Simulation summary

| compound | symmetry | method | result |
|---|---|---|---|
| BaMg₄Zn₉ | I4/mcm, #140 | r2SCAN meta-GGA | CIE 1976 lightness 86; CIE a* 0.00; CIELAB b* (+ yellow, − blue) -3; CIELAB chroma C* 3 |
| CaPdMg₆ | P4/mmm, #123 | r2SCAN meta-GGA | R at 589 nm 75.55 %; real part of the complex refractive index at 589 nm 1.060; absorption index k at 589 nm 3.618; real part of the complex refractive index at 193 nm 0.405; absorption index k at 193 nm 1.296 |